{"formula": "amorphous Sn-Al-Mg-O (cation ratio Sn:Al:Mg = 65:26:9)", "xc": "r²SCAN+rVV10", "remark": "a learned potential made the glass", "harmonic heat capacity (500 K) [J/(g K)]": 0.529, "harmonic heat capacity (600 K) [J/(g K)]": 0.550}
{"formula": "Sr7In3N2", "sg": "Cmmm", "case": "(041) surface", "xc": "DFT (r2SCAN)", "work function [eV]": 2.45}